Calculated properties

## In0.5Al0.5As/GaAs0.5Sb0.5 on InP(001)
HSE06+SOC results
ΔEc (GaAs0.5Sb0.5 relative to In0.5Al0.5As): -0.022 eV
ΔEv (In0.5Al0.5As relative to GaAs0.5Sb0.5): -0.667 eV
computed bandgap of In0.5Al0.5As: 1.429 eV
computed bandgap of GaAs0.5Sb0.5: 0.741 eV

## MnNi2Cu [P4/mmm]
r2SCAN+SOC results
net spin magnetization: 1.22 T

## Zr2IrPt3Si4 [P-4m2]
r2SCAN-L results
DOS within ~0.4 eV of EF: 0.228 states/eV per atom

## Ni6Zn5Ge [Immm]
r2SCAN meta-GGA results
maximum ρλ over the transport axes: 16.4 ×10⁻¹⁶ Ω m²

## Mn2V3Pt2Ni3 [P4/mmm]
r2SCAN meta-GGA results
remark: doubtful
computed E_gap: 0.0 eV

## BaSc2Si3O10 [P21/m], F on O's site, site 4f at 0.15 0.61 0.49
r2SCAN with HSE06 band edges results
remark: further charges may be stable
(+1/−1) CTL above the VBM: 5.07 eV
(+1/−1) CTL below the CBM: 1.77 eV

## AgIrO4 [P-1], Ir-193 Mossbauer data
r2SCAN meta-GGA results
Ir Mössbauer isomer shift with respect to iridium metal: 0.78 mm/s

## WMoSi3C5 [R3m], -3% biaxial strain in the (0001) plane
MACE-MPA-0 (machine-learned potential) results
atomic volume: 11 Å^3/atom